Simulation summary

(001) Pb2SeO4F2 surface (C2/c), film thickness 8.3 Å by LDA => valence band maximum below the vacuum level 6.41 eV
CoNiTe2O2 (P4mm), (001) plane strained biaxially by -1.2% by PBEsol+DMFT => largest long-lived d-shell local moment in the paramagnetic state 1.447 Bohr magnetons, max. d-shell μ_inst 1.696 Bohr magnetons
AlMo on amorphous HfO2 by r²SCAN (remark: a learned potential made the glass; this method failed a lab check: effective work function on HfO₂) => WF_eff 3.69 eV
La-Y-Ag compound LaYAg (I4mm) by r²SCAN => average QTAIM charge of La 0.57 e, average QTAIM charge of Y 1.04 e, average QTAIM charge of Ag -1.61 e
RbZn4As3 (P4/mmm) by r²SCAN => modulus of rigidity 21.5 GPa, E 54.4 GPa, negative ratio of transverse to axial strain 0.26, mass density 5.29 g/cm^3, bulk modulus (K) 36.7 GPa, universal anisotropic index 1.1
magnesium mercury sulfide Mg4HgS5 (R3m), free holes by HSE06+SOC => 600 K Seebeck coefficient when doped to 1e+18 carriers per cubic centimeter 618 μV/K, 600 K Seebeck coefficient when doped to 1e+19 carriers per cubic centimeter 420 μV/K, 600 K Seebeck coefficient when doped to 1e+20 carriers per cubic centimeter 221 μV/K, 600 K Seebeck coefficient when doped to 1e+21 carriers per cubic centimeter 47 μV/K
MgP2 (P43212), Se on P's site, site 8b at 0.02 0.02 0.63 by r2SCAN with HSE06 band edges => FWHM at 300 K of the luminescence from hole capture by a centre of charge 0 0.47 eV
strontium magnesium ruthenium hydride SrMg2RuH8 (P-3m1) by r²SCAN => B_0 54 GPa
Ba2Au5Ga3 (P-4m2) by r²SCAN => Ga 4p orbital occupancy per atom 2.4, normalized first moment of the occupied Ga 4p projected density of states about E_F -3.08 eV
(11-1) Ag23PbHgO4(PO4)7 surface (P1) by r²SCAN (remark: may be polar) => surface energy per unit area 0.49 J/m2
lanthanum aluminum oxide La6Al2O (Fm-3m), neutral La self-interstitial (La_i), cell size N_atoms = 36 by r²SCAN => maximum host-atom displacement 1.812 Å
barium strontium rhodium arsenide BaSrRhAs (Amm2) by r2SCAN+rVV10 => reflectivity at 450 nm 41 %, reflectivity at 550 nm 50 %, reflectivity at 633 nm 52 %, reflectivity at 650 nm 50 %
Zr-Ti-Ga compound Zr3Ti2Ga3 (P63/mcm), (10-12) slab by r²SCAN => surface energy per unit area 1.91 J/m2
C18H18CoN4O6 (P-1) by r2SCAN+rVV10 => magnetization M 0.06 μ_B/atom
strontium lanthanum nitride SrLa5N6 (C2/m) by r²SCAN => volume-specific absorption cross-section σ_abs/V of a small sphere in H₂O (400–700 nm) 11 μm²/μm³, volume-specific absorption cross-section σ_abs/V of a small sphere in H₂O (700–1350 nm) 7.3 μm²/μm³
CdInPSe (R3m), Li replacing Cd (Li_Cd) by r2SCAN+rVV10 with HSE06 band edges => acceptor ionization energy (1-/0) 0.05 eV, transition level ε(1-/0) measured down from the CBM 1.31 eV